Computed values

Task: estimate the r2SCAN result for Ac2Fe2GeSi3 [Amm2].
Answer: conventional cell volume 331.0 Å³ and number of formula units Z 2

Task: estimate the r2SCAN result for Hf2Ni9Sn [P4/mmm].
Answer: cell volume 150.8 Å³ and number of atoms in the cell 12

Task: estimate the r2SCAN result for BaSn4Te5 [I4/m].
Answer: unit cell volume 700.4 Å³ and number of atoms in the cell 20

Task: estimate the revTPSS result for fcc gold.
Answer: unit cell volume 68.17 Å³ and number of atoms in the cell 4

Q: What does r2SCAN give for MgCoSnS3 [Pnma]?
A: The conventional cell volume is 538.1 Å³ and the number of formula units Z is 4.

Task: estimate the r²SCAN+D3(BJ) result for Mg4ZrSnO8 [P2/m].
Answer: unit cell volume (Z = 1) 156.0 Å³

Q: What does r2SCAN give for CsCl-type ScRh?
A: The unit cell volume is 33.08 Å³ and the number of formula units Z is 1.

Task: estimate the r2SCAN result for SrSc2TiS6 [P21/c].
Answer: conventional cell volume 1735 Å³ and number of formula units Z 8

Q: What does rev-vdW-DF2 give for Ag2InAlS2Se2 [P1]?
A: The unit-cell volume is 198.8 Å³, the number of atoms in the cell is 8 and the volume per atom is 24.85 Å³.

Q: What does PBEsol give for Ag5Si [Amm2]?
A: The volume of the unit cell is 195.5 Å³ and the number of formula units Z is 2.

Q: What does r2SCAN give for Sr2ClF3 [P-3m1]?
A: The cell volume V is 104.8 Å³ and the number of formula units Z is 1.

Q: What does AM05 give for LuAuGe [P63mc]?
A: The unit cell volume is 117.4 Å³ and the number of atoms in the cell is 6.

Task: estimate the r²SCAN+rVV10 result for B2 IrAl [Pm-3m].
Answer: volume of the unit cell 26.72 Å³ and number of formula units Z 1

Q: What does LDA give for Fe2NiGa inverse Heusler alloy?
A: The unit cell volume (Z = 4) is 176.1 Å³.

Q: What does r2SCAN give for Ni2Rh7Ir2 [P-1]?
A: The cell volume is 146.6 Å³ and the number of formula units Z is 1.

Task: estimate the CHGNet 0.3.0 (machine-learned potential) result for SrBaHf2O6 [P4/mmm].
Answer: cell volume V 145.5 Å³ and number of formula units Z 1